First-principles data

formula	symmetry	case	method	Ru Mössbauer isomer shift with respect to ruthenium metal [mm/s]	Mössbauer quadrupole coupling of ruthenium [mm/s]	EFG tensor eigenvalue V<sub>zz</sub> for Ru [×10²¹ V/m²]	η<sub>Q</sub>(Ru)
TlRuTeO<sub>6</sub>	P312	99Ru Mössbauer spectroscopy	r2SCAN	0.03	0.23	2.95	0.20